DFT (PBEsol) gives Co1 Ni3 Ru4 (Imm2, #44) a volume of the conventional unit cell (16 atoms) of 192.0 Å³.